DFT results

compound & symmetry & method & result \\
\hline
AsNb$_{2}$P & Cm & DFT (LDA) & unit-cell volume 257.9 Å³; number of formula units Z 4 \\
AlB$_{3}$Ga$_{2}$N$_{6}$ & P31m & DFT-PBEsol & cell volume V 101.2 Å³; number of atoms in the cell 12; volume per atom 8.429 Å³ \\
rhombohedral Ba$_{2}$BiO$_{6}$Sb & - & DFT (r2SCAN) & unit-cell volume (hexagonal axes) 472.5 Å³; number of atoms in the cell 30 \\
AgGaNSr$_{2}$ & P2$_{1}$/m & DFT (r2SCAN) & unit cell volume (Z = 2) 242.2 Å³ \\
CdO$_{2}$Zn & P3m1 & PBE+D4 & cell volume 57.02 Å³; number of formula units Z 1 \\
InBr (indium(I) bromide) & Fm-3m & AFQMC & unit cell volume (Z = 4) 295.5 Å³ \\
O$_{3}$PmY & Cm & DFT (r2SCAN) & cell volume V 435.3 Å³; number of atoms in the cell 30 \\
ZnAl2GeN4 & Pm & PET-OMat-S (machine-learned potential) & unit cell volume 89.66 Å³; number of formula units Z 1 \\